DFT results

According to DFT (r2SCAN), monoclinic NiMnSi2 (space group Cm) has an energy above hull of 107 meV/atom, a cohesive energy of 4.61 eV/atom, a states at Fermi level of 0.12 per eV per atom, an unenhanced Sommerfeld coefficient of 1.16 mJ/(mol K²) and a density of 6.37 g/cm³.

At the DFT (r2SCAN) level, tetragonal AlFe6Ge (space group P4/mmm) shows an energy above hull of 5 meV/atom, a cohesive energy of 4.56 eV/atom, a states at Fermi level of 0.43 per eV per atom, an unenhanced Sommerfeld coefficient of 8.08 mJ/(mol K²) and a density of 7.44 g/cm³.

According to DFT (r2SCAN), hexagonal Tl3Y5 (space group P63/mcm) has an energy above hull of 10 meV/atom, a cohesive energy of 3.82 eV/atom, a states at Fermi level of 1.08 per eV per atom, an unenhanced Sommerfeld coefficient of 20.32 mJ/(mol K²), a density of 7.49 g/cm³ and a formation energy with spin-orbit coupling of -0.526 eV/atom.

According to DFT (r2SCAN), monoclinic Co5Ge3 (space group C2/c) has an energy above hull of 77 meV/atom, a cohesive energy of 4.41 eV/atom, a states at Fermi level of 0.36 per eV per atom, an unenhanced Sommerfeld coefficient of 6.72 mJ/(mol K²) and a density of 8.76 g/cm³.

According to DFT (r2SCAN), rhombohedral Ir3Sr2Ge (space group R-3m) has an energy above hull of 115 meV/atom, a cohesive energy of 5.22 eV/atom, a states at Fermi level of 0.53 per eV per atom, an unenhanced Sommerfeld coefficient of 7.50 mJ/(mol K²), a density of 11.98 g/cm³ and a formation energy with spin-orbit coupling of -0.395 eV/atom.

At the DFT (r2SCAN) level, Pd2Pt5Al (space group Pbam) shows an energy above hull of 27 meV/atom, a cohesive energy of 5.39 eV/atom, a states at Fermi level of 1.14 per eV per atom, an unenhanced Sommerfeld coefficient of 21.44 mJ/(mol K²), a density of 16.91 g/cm³ and a formation energy with spin-orbit coupling of -0.358 eV/atom.

According to DFT (r2SCAN), Ba2Pt3AuIn4 (space group P-4m2) has an energy above hull of 23 meV/atom, a cohesive energy of 4.17 eV/atom, a states at Fermi level of 0.49 per eV per atom, an unenhanced Sommerfeld coefficient of 11.6 mJ/(mol K²), a density of 10.05 g/cm³ and a formation energy with spin-orbit coupling of -0.736 eV/atom.

In experiments on TiAl (L1_0, P4/mmm), the cohesive energy is 4.51 eV per atom. In experiments on TiAl (P4/mmm), the density is 3.91 g/cm³. According to DFT (r2SCAN), orthorhombic titanium aluminide (TiAl) (space group Pnma) has an energy above hull of 23 meV/atom, a cohesive energy of 4.56 eV/atom, a states at Fermi level of 0.47 per eV per atom, an unenhanced Sommerfeld coefficient of 2.20 mJ/(mol K²) and a density of 3.86 g/cm³.

According to DFT (r2SCAN), Nb12PtAl3 (space group Pmmm) has an energy above hull of 16 meV/atom, a cohesive energy of 6.16 eV/atom, a states at Fermi level of 1.11 per eV per atom, an unenhanced Sommerfeld coefficient of 41.8 mJ/(mol K²), a density of 8.31 g/cm³ and a formation energy with spin-orbit coupling of -0.308 eV/atom.

At the r2SCAN+rVV10 level, Ca2YTe3 (space group Immm) shows an energy above hull of 29 meV/atom, a cohesive energy of 4.50 eV/atom, a states at Fermi level of 0.35 per eV per atom, an unenhanced Sommerfeld coefficient of 4.92 mJ/(mol K²), a density of 5.00 g/cm³ and a formation energy with spin-orbit coupling of -1.773 eV/atom.

According to DFT (r2SCAN), orthorhombic In4Au2EuCa (space group Amm2) has an energy above hull of 1 meV/atom, a cohesive energy of 3.23 eV/atom, a states at Fermi level of 0.37 per eV per atom, an unenhanced Sommerfeld coefficient of 7.04 mJ/(mol K²), a density of 9.01 g/cm³ and a formation energy with spin-orbit coupling of -0.662 eV/atom.

At the DFT (r2SCAN) level, orthorhombic Ni2CuS3 (space group Fdd2) shows an energy above hull of 43 meV/atom, a cohesive energy of 4.06 eV/atom, a states at Fermi level of 0.63 per eV per atom, an unenhanced Sommerfeld coefficient of 9.00 mJ/(mol K²) and a density of 4.62 g/cm³.

At the DFT (r2SCAN) level, cubic Al12Mg16La (space group I-43m) shows an energy above hull of 11 meV/atom, a cohesive energy of 2.63 eV/atom, a states at Fermi level of 0.38 per eV per atom, an unenhanced Sommerfeld coefficient of 25.8 mJ/(mol K²) and a density of 2.42 g/cm³.

According to DFT (r2SCAN), monoclinic Au6MnTi (space group C2/m) has an energy above hull of 42 meV/atom, a cohesive energy of 3.82 eV/atom, a states at Fermi level of 0.43 per eV per atom, an unenhanced Sommerfeld coefficient of 8.08 mJ/(mol K²), a density of 15.72 g/cm³ and a formation energy with spin-orbit coupling of -0.288 eV/atom.

At the DFT (r2SCAN) level, tetragonal AlZr4 (space group I4/m) shows an energy above hull of 73 meV/atom, a cohesive energy of 5.44 eV/atom, a states at Fermi level of 1.19 per eV per atom, an unenhanced Sommerfeld coefficient of 14.05 mJ/(mol K²) and a density of 6.00 g/cm³.

At the r2SCAN+rVV10 level, tetragonal TlSr4Sb3O (space group I4/mcm) shows an energy above hull of 4 meV/atom, a cohesive energy of 3.82 eV/atom, a states at Fermi level of 0.16 per eV per atom, an unenhanced Sommerfeld coefficient of 3.33 mJ/(mol K²), a density of 5.65 g/cm³ and a formation energy with spin-orbit coupling of -1.449 eV/atom.

According to DFT (r2SCAN), monoclinic Zr3Tl2S6 (space group C2/m) has an energy above hull of 14 meV/atom, a cohesive energy of 5.04 eV/atom, a states at Fermi level of 0.38 per eV per atom, an unenhanced Sommerfeld coefficient of 9.9 mJ/(mol K²), a density of 5.36 g/cm³ and a formation energy with spin-orbit coupling of -1.466 eV/atom.

At the DFT (r2SCAN) level, tetragonal Zn5Pd4Co (space group P4/mmm) shows an energy above hull of 34 meV/atom, a cohesive energy of 3.31 eV/atom, a states at Fermi level of 0.33 per eV per atom, an unenhanced Sommerfeld coefficient of 7.7 mJ/(mol K²) and a density of 9.96 g/cm³.

According to r2SCAN+rVV10, monoclinic La4As3S (space group P2/c) has an energy above hull of 2 meV/atom, a cohesive energy of 5.67 eV/atom, a states at Fermi level of 0.27 per eV per atom, an unenhanced Sommerfeld coefficient of 5.04 mJ/(mol K²) and a density of 5.94 g/cm³.

At the DFT (r2SCAN) level, cubic Ti3ZrN (space group Pm-3m) shows an energy above hull of 137 meV/atom, a cohesive energy of 5.66 eV/atom, a states at Fermi level of 0.85 per eV per atom, an unenhanced Sommerfeld coefficient of 10.00 mJ/(mol K²) and a density of 5.43 g/cm³.

According to DFT (r2SCAN), HfNbCu (space group P4/nmm) has an energy above hull of 21 meV/atom, a cohesive energy of 5.66 eV/atom, a states at Fermi level of 0.77 per eV per atom, an unenhanced Sommerfeld coefficient of 5.46 mJ/(mol K²), a density of 10.82 g/cm³ and a formation energy with spin-orbit coupling of -0.100 eV/atom.

According to r2SCAN+rVV10, Sc4GeBr6 (space group Pbam) has an energy above hull of 0.0 meV/atom, a cohesive energy of 4.39 eV/atom, a states at Fermi level of 0.40 per eV per atom, an unenhanced Sommerfeld coefficient of 10.4 mJ/(mol K²) and a density of 3.86 g/cm³.

At the r2SCAN+rVV10 level, rhombohedral Ga2SrSb2 (space group R-3m) shows an energy above hull of 12 meV/atom, a cohesive energy of 3.30 eV/atom, a states at Fermi level of 0.017 per eV per atom, an unenhanced Sommerfeld coefficient of 0.20 mJ/(mol K²), a density of 5.37 g/cm³ and a formation energy with spin-orbit coupling of -0.583 eV/atom.

According to DFT (r2SCAN), orthorhombic CoPuC2 (space group Amm2) has an energy above hull of 6 meV/atom, a cohesive energy of 6.02 eV/atom, a states at Fermi level of 0.32 per eV per atom, an unenhanced Sommerfeld coefficient of 3.00 mJ/(mol K²), a density of 11.04 g/cm³ and a formation energy with spin-orbit coupling of -0.224 eV/atom.